First-principles data

HSE06 + spin-orbit coupling predicts that hole transport in KYO₂ (R3̄m, No. 166) has a thermopower S with 1e+18 carriers/cm³ at 900 K of 898 uV/K, a thermopower S with 1e+19 carriers/cm³ at 900 K of 700 uV/K, a thermopower S with 1e+20 carriers/cm³ at 900 K of 502 uV/K and a thermopower S with 1e+21 carriers/cm³ at 900 K of 306 uV/K.
r2SCAN + spin-orbit coupling predicts that electrons in Ga5P3Se3 (Pmm2) has a thermopower S with 1e+18 carriers/cm³ at 900 K of -553 uV/K, a thermopower S with 1e+19 carriers/cm³ at 900 K of -366 uV/K, a thermopower S with 1e+20 carriers/cm³ at 900 K of -218 uV/K and a thermopower S with 1e+21 carriers/cm³ at 900 K of -114 uV/K.
HSE06 + spin-orbit coupling predicts that holes in IrPTe (P213) has a thermopower S with 1e+18 carriers/cm³ at 900 K of 682 uV/K, a thermopower S with 1e+19 carriers/cm³ at 900 K of 484 uV/K, a thermopower S with 1e+20 carriers/cm³ at 900 K of 290 uV/K and a thermopower S with 1e+21 carriers/cm³ at 900 K of 122 uV/K.
HSE06 + spin-orbit coupling predicts that conduction electrons in InGaS₃ (Cmc2₁, No. 36) has a thermopower S with 1e+18 carriers/cm³ at 900 K of -482 uV/K, a thermopower S with 1e+19 carriers/cm³ at 900 K of -290 uV/K, a thermopower S with 1e+20 carriers/cm³ at 900 K of -147 uV/K and a thermopower S with 1e+21 carriers/cm³ at 900 K of -109 uV/K.
HSE06 + spin-orbit coupling gives holes in Ba(N3)2 (P21/m) a thermopower S with 1e+18 carriers/cm³ at 900 K of 841 uV/K, a thermopower S with 1e+19 carriers/cm³ at 900 K of 643 uV/K, a thermopower S with 1e+20 carriers/cm³ at 900 K of 445 uV/K and a thermopower S with 1e+21 carriers/cm³ at 900 K of 251 uV/K.
r2SCAN + spin-orbit coupling predicts that hole transport in ordered Na₀.₅Li₁.₅Si₃ (Pnma, No. 62) (remark: The undoped crystal's own electrons and holes change the coefficient by 10 μV/K or more up to 10¹⁸ per cm³ at 300 K, up to 10¹⁹ at 600 K and up to 10²⁰ at 900 K, and the second set's often at heavier doping and lower temperature too. Those values hang on the gap, and on giving electrons and holes the same relaxation time. r2SCAN usually makes a gap too narrow. HSE06 gives these bands a gap of 0.47 eV) has a thermopower S with 1e+20 carriers/cm³ at 900 K of 153 uV/K and a thermopower S with 1e+21 carriers/cm³ at 900 K of 53 uV/K.
HSE06 + spin-orbit coupling gives hole transport in alpha-tin(II) sulfide a thermopower S with 1e+18 carriers/cm³ at 900 K of 301 uV/K, a thermopower S with 1e+19 carriers/cm³ at 900 K of 363 uV/K, a thermopower S with 1e+20 carriers/cm³ at 900 K of 187 uV/K and a thermopower S with 1e+21 carriers/cm³ at 900 K of 60 uV/K.
r2SCAN + spin-orbit coupling predicts that hole transport in stillwellite-type BaBAsO₅ has a thermopower S with 1e+18 carriers/cm³ at 900 K of 740 uV/K, a thermopower S with 1e+19 carriers/cm³ at 900 K of 542 uV/K, a thermopower S with 1e+20 carriers/cm³ at 900 K of 342 uV/K and a thermopower S with 1e+21 carriers/cm³ at 900 K of 132 uV/K.
r2SCAN + spin-orbit coupling predicts that hole transport in matlockite-type calcium hydride chloride (remark: The holes are so heavy that they may hop rather than move in bands, which the calculation assumes) has a thermopower S with 1e+18 carriers/cm³ at 900 K of 815 uV/K, a thermopower S with 1e+19 carriers/cm³ at 900 K of 617 uV/K, a thermopower S with 1e+20 carriers/cm³ at 900 K of 418 uV/K and a thermopower S with 1e+21 carriers/cm³ at 900 K of 217 uV/K.
HSE06 + spin-orbit coupling gives electrons in monoclinic Li2SnO3 (C2/c) a thermopower S with 1e+18 carriers/cm³ at 900 K of -532 uV/K, a thermopower S with 1e+19 carriers/cm³ at 900 K of -336 uV/K and a thermopower S with 1e+20 carriers/cm³ at 900 K of -154 uV/K.
HSE06 + spin-orbit coupling predicts that holes in half-Heusler TiNiSn (F-43m) has a thermopower S with 1e+18 carriers/cm³ at 900 K of -90 uV/K, a thermopower S with 1e+19 carriers/cm³ at 900 K of 105 uV/K, a thermopower S with 1e+20 carriers/cm³ at 900 K of 366 uV/K and a thermopower S with 1e+21 carriers/cm³ at 900 K of 191 uV/K.
r2SCAN + spin-orbit coupling predicts that hole transport in ordered BeSiAs₀.₅P₁.₅ (C2, No. 5) has a thermopower S with 1e+18 carriers/cm³ at 900 K of 684 uV/K, a thermopower S with 1e+19 carriers/cm³ at 900 K of 488 uV/K, a thermopower S with 1e+20 carriers/cm³ at 900 K of 294 uV/K and a thermopower S with 1e+21 carriers/cm³ at 900 K of 123 uV/K.
r2SCAN + spin-orbit coupling predicts that hole transport in luzonite-type In₀.₂₅Ga₀.₇₅N has a thermopower S with 1e+18 carriers/cm³ at 900 K of 794 uV/K, a thermopower S with 1e+19 carriers/cm³ at 900 K of 598 uV/K, a thermopower S with 1e+20 carriers/cm³ at 900 K of 400 uV/K and a thermopower S with 1e+21 carriers/cm³ at 900 K of 207 uV/K.
r2SCAN + spin-orbit coupling gives holes in Ge2SeS (P21/m) (remark: The undoped crystal's own electrons and holes change the coefficient by 10 μV/K or more up to 10¹⁸ per cm³ at 900 K, and the second set's often at heavier doping and lower temperature too. Those values hang on the gap, and on giving electrons and holes the same relaxation time. r2SCAN usually makes a gap too narrow. HSE06 gives these bands a gap of 1.52 eV) a thermopower S with 1e+18 carriers/cm³ at 900 K of 662 uV/K, a thermopower S with 1e+19 carriers/cm³ at 900 K of 511 uV/K, a thermopower S with 1e+20 carriers/cm³ at 900 K of 316 uV/K and a thermopower S with 1e+21 carriers/cm³ at 900 K of 137 uV/K.
HSE06 + spin-orbit coupling gives hole transport in BaPd(SeO₃)₂ (C2/c, No. 15) a thermopower S with 1e+18 carriers/cm³ at 900 K of 718 uV/K, a thermopower S with 1e+19 carriers/cm³ at 900 K of 520 uV/K, a thermopower S with 1e+20 carriers/cm³ at 900 K of 323 uV/K and a thermopower S with 1e+21 carriers/cm³ at 900 K of 140 uV/K.
HSE06 + spin-orbit coupling predicts that conduction electrons in C₇H₇LaN₂O₈ (P1̄, No. 2) (remark: The electrons are so heavy that they may hop rather than move in bands, which the calculation assumes) has a thermopower S with 1e+18 carriers/cm³ at 900 K of -736 uV/K, a thermopower S with 1e+19 carriers/cm³ at 900 K of -538 uV/K, a thermopower S with 1e+20 carriers/cm³ at 900 K of -338 uV/K and a thermopower S with 1e+21 carriers/cm³ at 900 K of -129 uV/K.
r2SCAN + spin-orbit coupling gives conduction electrons in SnP₂Se₃S₃ (R3, No. 146) (remark: The undoped crystal's own electrons and holes change the coefficient by 10 μV/K or more up to 10¹⁸ per cm³ at 900 K, and the second set's often at heavier doping and lower temperature too. Those values hang on the gap, and on giving electrons and holes the same relaxation time. r2SCAN usually makes a gap too narrow. HSE06 gives these bands a gap of 1.51 eV) a thermopower S with 1e+18 carriers/cm³ at 900 K of -531 uV/K, a thermopower S with 1e+19 carriers/cm³ at 900 K of -459 uV/K, a thermopower S with 1e+20 carriers/cm³ at 900 K of -277 uV/K and a thermopower S with 1e+21 carriers/cm³ at 900 K of -118 uV/K.
HSE06 + spin-orbit coupling predicts that hole transport in CaIrO3-type sodium magnesium trifluoride has a thermopower S with 1e+18 carriers/cm³ at 900 K of 929 uV/K, a thermopower S with 1e+19 carriers/cm³ at 900 K of 730 uV/K, a thermopower S with 1e+20 carriers/cm³ at 900 K of 532 uV/K and a thermopower S with 1e+21 carriers/cm³ at 900 K of 335 uV/K.
HSE06 + spin-orbit coupling predicts that conduction electrons in AgCuIn₂Se₄ (I4̄, No. 82) has a thermopower S with 1e+18 carriers/cm³ at 900 K of -332 uV/K and a thermopower S with 1e+19 carriers/cm³ at 900 K of -164 uV/K.
HSE predicts that electrons in half-Heusler ErAuSn (F-43m) has a thermopower S with 1e+18 carriers/cm³ at 900 K of -3 uV/K, a thermopower S with 1e+19 carriers/cm³ at 900 K of -30 uV/K, a thermopower S with 1e+20 carriers/cm³ at 900 K of -173 uV/K and a thermopower S with 1e+21 carriers/cm³ at 900 K of -87 uV/K.
HSE06 + spin-orbit coupling gives hole transport in silver metagermanate (Cmc2₁, No. 36) a thermopower S with 1e+18 carriers/cm³ at 900 K of 721 uV/K, a thermopower S with 1e+19 carriers/cm³ at 900 K of 592 uV/K, a thermopower S with 1e+20 carriers/cm³ at 900 K of 396 uV/K and a thermopower S with 1e+21 carriers/cm³ at 900 K of 211 uV/K.
r2SCAN + spin-orbit coupling predicts that conduction electrons in Sc₃AsTe₃ (P2₁/m, No. 11) (remark: The undoped crystal's own electrons and holes change the coefficient by 10 μV/K or more up to 10²⁰ per cm³ at 300 K, up to 10²¹ at 600 K and up to 10²¹ at 900 K, and the second set's often at heavier doping and lower temperature too. Those values hang on the overlap, and on giving electrons and holes the same relaxation time. r2SCAN can close a real gap) has a thermopower S with 1e+18 carriers/cm³ at 900 K of -22 uV/K, a thermopower S with 1e+19 carriers/cm³ at 900 K of -23 uV/K, a thermopower S with 1e+20 carriers/cm³ at 900 K of -27 uV/K and a thermopower S with 1e+21 carriers/cm³ at 900 K of -46 uV/K.
r2SCAN + spin-orbit coupling predicts that conduction electrons in Al₂SnO₄ (Ama2, No. 40) has a thermopower S with 1e+18 carriers/cm³ at 900 K of -721 uV/K, a thermopower S with 1e+19 carriers/cm³ at 900 K of -522 uV/K, a thermopower S with 1e+20 carriers/cm³ at 900 K of -325 uV/K and a thermopower S with 1e+21 carriers/cm³ at 900 K of -135 uV/K.
r2SCAN + spin-orbit coupling predicts that conduction electrons in ordered Ba₀.₈Sr₀.₂SnO₃ (P4/mmm, No. 123) has a thermopower S with 1e+18 carriers/cm³ at 900 K of -431 uV/K, a thermopower S with 1e+19 carriers/cm³ at 900 K of -238 uV/K and a thermopower S with 1e+20 carriers/cm³ at 900 K of -79 uV/K.
r2SCAN + spin-orbit coupling predicts that holes in CuBe2GaSe4 (I-42m) has a thermopower S with 1e+18 carriers/cm³ at 900 K of 738 uV/K, a thermopower S with 1e+19 carriers/cm³ at 900 K of 540 uV/K, a thermopower S with 1e+20 carriers/cm³ at 900 K of 346 uV/K and a thermopower S with 1e+21 carriers/cm³ at 900 K of 174 uV/K.
r2SCAN + spin-orbit coupling gives holes in BiIrSe (P213) (remark: The undoped crystal's own electrons and holes change the coefficient by 10 μV/K or more up to 10¹⁸ per cm³ at 600 K and up to 10¹⁹ at 900 K, and the second set's often at heavier doping and lower temperature too. Those values hang on the gap, and on giving electrons and holes the same relaxation time. r2SCAN usually makes a gap too narrow. HSE06 gives these bands a gap of 1.00 eV) a thermopower S with 1e+18 carriers/cm³ at 900 K of 36 uV/K, a thermopower S with 1e+19 carriers/cm³ at 900 K of 330 uV/K, a thermopower S with 1e+20 carriers/cm³ at 900 K of 285 uV/K and a thermopower S with 1e+21 carriers/cm³ at 900 K of 111 uV/K.
r2SCAN + spin-orbit coupling gives conduction electrons in Ba₂AlH₇ (C2/c, No. 15) a thermopower S with 1e+18 carriers/cm³ at 900 K of -729 uV/K, a thermopower S with 1e+19 carriers/cm³ at 900 K of -531 uV/K, a thermopower S with 1e+20 carriers/cm³ at 900 K of -333 uV/K and a thermopower S with 1e+21 carriers/cm³ at 900 K of -142 uV/K.
HSE06 + spin-orbit coupling gives conduction electrons in Bi₆HfO₈(PO₄)₂ (C2, No. 5) a thermopower S with 1e+18 carriers/cm³ at 900 K of -633 uV/K, a thermopower S with 1e+19 carriers/cm³ at 900 K of -434 uV/K, a thermopower S with 1e+20 carriers/cm³ at 900 K of -237 uV/K and a thermopower S with 1e+21 carriers/cm³ at 900 K of -60 uV/K.
r2SCAN + spin-orbit coupling gives electrons in diaspore (AlO(OH)) (Pnma) a thermopower S with 1e+18 carriers/cm³ at 900 K of -522 uV/K, a thermopower S with 1e+19 carriers/cm³ at 900 K of -326 uV/K and a thermopower S with 1e+20 carriers/cm³ at 900 K of -146 uV/K.
r2SCAN + spin-orbit coupling predicts that conduction electrons in Ca₂AuN (Cmcm, No. 63) (remark: The undoped crystal's own electrons and holes change the coefficient by 10 μV/K or more up to 10²⁰ per cm³ at 300 K, up to 10²⁰ at 600 K and up to 10²¹ at 900 K, and the second set's often at heavier doping and lower temperature too. Those values, of which some even have their sign reversed, hang on the overlap, and on giving electrons and holes the same relaxation time. r2SCAN can close a real gap. HSE06 gives these bands no gap) has a thermopower S with 1e+18 carriers/cm³ at 900 K of -16 uV/K, a thermopower S with 1e+19 carriers/cm³ at 900 K of -17 uV/K, a thermopower S with 1e+20 carriers/cm³ at 900 K of -32 uV/K and a thermopower S with 1e+21 carriers/cm³ at 900 K of -56 uV/K.
HSE06 + spin-orbit coupling gives electrons in YPtGe2 (Immm) a thermopower S with 1e+18 carriers/cm³ at 900 K of 12 uV/K, a thermopower S with 1e+19 carriers/cm³ at 900 K of 12 uV/K, a thermopower S with 1e+20 carriers/cm³ at 900 K of 12 uV/K and a thermopower S with 1e+21 carriers/cm³ at 900 K of 10 uV/K.
r2SCAN + spin-orbit coupling gives hole transport in SrAg₆F₈ (R3̄, No. 148) (remark: The undoped crystal's own electrons and holes change the coefficient by 10 μV/K or more up to 10¹⁸ per cm³ at 600 K and up to 10¹⁹ at 900 K, and the second set's often at heavier doping and lower temperature too. Those values, of which some even have their sign reversed, hang on the gap, and on giving electrons and holes the same relaxation time. r2SCAN usually makes a gap too narrow. HSE06 gives these bands a gap of 2.39 eV; The holes are so heavy that they may hop rather than move in bands, which the calculation assumes) a thermopower S with 1e+18 carriers/cm³ at 900 K of -629 uV/K, a thermopower S with 1e+19 carriers/cm³ at 900 K of 374 uV/K, a thermopower S with 1e+20 carriers/cm³ at 900 K of 542 uV/K and a thermopower S with 1e+21 carriers/cm³ at 900 K of 349 uV/K.